Computed values

compound, space group, case, functional, result
MgIn9Ga2, #123, -, DFT-r2SCAN, density of states within about 0.4 eV of the Fermi level 0.420 states/eV per atom
InGaNAs, #25, "neutral point defect Ga_i, 32-atom simulation cell", optPBE-vdW, density of states within about 0.4 eV of the Fermi level 0.161 states/eV per atom
Ta4WCr3N4, Amm2, -, DFT-HSE06, density of states within about 0.4 eV of the Fermi level 0.240 states/eV per atom
TaV2 Laves phase, #227, "point defect In_Ta, 1 of 8 replaced", DFT-PBEsol, density of states within about 0.4 eV of the Fermi level 1.094 states/eV per atom
V5NbC2N4, #38, -, AM05, density of states within about 0.4 eV of the Fermi level 0.355 states/eV per atom
SnGeTe3, #162, -, optB86b-vdW, density of states within about 0.4 eV of the Fermi level 0.356 states/eV per atom
silver selenogallate, #12, -, DFT-r2SCAN, density of states within about 0.4 eV of the Fermi level 0.290 states/eV per atom
Sr2NiO2Br2, #139, ferromagnetic configuration, rev-vdW-DF2, density of states within about 0.4 eV of the Fermi level 0.431 states/eV per atom; spin polarisation near the Fermi level -46.60 %; largest spin moment on one atom 0.543 μB